Computed values

We ran GGA-PBE on rock-salt BaSe in Fm-3m and found that its volume of the unit cell (8 atoms) is 296.5 Å³ and its volume per atom is 37.06 Å³. We ran PET-MAD-S 1.6 (machine-learned potential) on FrK<sub>2</sub>As in Fm-3m and found that its volume of the unit cell is 584.3 Å³ and its number of formula units Z is 4. We ran MACE-MPA-0 (machine-learned potential) on MgTiIrPt in I-4m2 and found that its unit cell volume (Z = 2) is 121.7 Å³. When MgBeB4 in Cmmm is calculated with r2SCAN meta-GGA, the cell volume is 199.7 Å³, the number of formula units Z is 4 and the volume per atom is 8.320 Å³. When Ca<sub>2</sub>MgNSb in P4/mmm is calculated with HSE06 hybrid DFT, the volume of the unit cell (Z = 1) is 103.5 Å³. We ran GGA-PBEsol on Ta<sub>5</sub>VC<sub>4</sub> in P-3m1 and found that its unit cell volume (Z = 1) is 126.1 Å³. When HfTaNb in I4mm is calculated with GGA-PBEsol, the conventional cell volume (Z = 2) is 113.2 Å³. When Mg<sub>2</sub>Sn<sub>2</sub>GeO<sub>8</sub> in C2/m is calculated with HSE06 hybrid DFT, the volume of the conventional unit cell (Z = 2) is 304.1 Å³.